DFT results

compound  symmetry  case  functional  remark  result
La3Mo4O16F  P-1  F vacancy  r2SCAN with HSE06 band edges  -  (0/+1) defect level above the top of the valence band 4.20 eV; (0/+1) defect level below the bottom of the conduction band 0.89 eV
SrCu2O4  I4_1/a, tetragonal  oxygen-site fluorine (FO)  HSE06  -  (0/+1) defect level above the top of the valence band 1.16 eV; (0/+1) defect level below the bottom of the conduction band 1.15 eV
baddeleyite-type niobium oxynitride  P2_1/c, monoclinic  oxygen vacancy defect (VO)  DD-RSH-CAM  further charges may be stable  (+1/+2) defect level above the top of the valence band 2.16 eV; (+1/+2) defect level below the bottom of the conduction band 0.66 eV; (0/+1) defect level above the top of the valence band 2.43 eV; (0/+1) defect level below the bottom of the conduction band 0.40 eV
Cu2BeSiTe4  I-42m, tetragonal  silicon-site aluminum (AlSi)  r2SCAN+rVV10 with HSE06 band edges  -  (−1/0) defect level above the top of the valence band 0.04 eV; (−1/0) defect level below the bottom of the conduction band 0.78 eV
luzonite-type InGa3P4  -  phosphorus self-interstitial (P_i)  HSE06  -  (+1/+3) defect level above the top of the valence band 0.17 eV; (+1/+3) defect level below the bottom of the conduction band 1.87 eV; (0/+1) defect level above the top of the valence band 0.74 eV; (0/+1) defect level below the bottom of the conduction band 1.30 eV; (−1/0) defect level above the top of the valence band 1.40 eV; (−1/0) defect level below the bottom of the conduction band 0.65 eV
Nb2MoO8  P1, triclinic  oxygen self-interstitial (O_i)  r2SCAN with HSE06 band edges  -  (+3/+4) defect level above the top of the valence band 0.04 eV; (+3/+4) defect level below the bottom of the conduction band 3.25 eV; (0/+1) defect level above the top of the valence band 1.95 eV; (0/+1) defect level below the bottom of the conduction band 1.35 eV; (−2/0) defect level above the top of the valence band 2.06 eV; (−2/0) defect level below the bottom of the conduction band 1.23 eV
bixbyite yttrium oxide  -  pair made of yttrium-site zirconium and yttrium-site calcium (ZrY–CaY)  r²SCAN  -  (0/+1) defect level above the top of the valence band -0.16 eV; (−1/0) defect level above the top of the valence band 4.63 eV; (−2/−1) defect level above the top of the valence band 4.83 eV
ZnBe2Se3  Cc, monoclinic  selenium self-interstitial (Se_i)  HSE06  further charges may be stable  (0/+2) defect level above the top of the valence band 0.39 eV; (0/+2) defect level below the bottom of the conduction band 3.14 eV; (−2/0) defect level above the top of the valence band 2.73 eV; (−2/0) defect level below the bottom of the conduction band 0.80 eV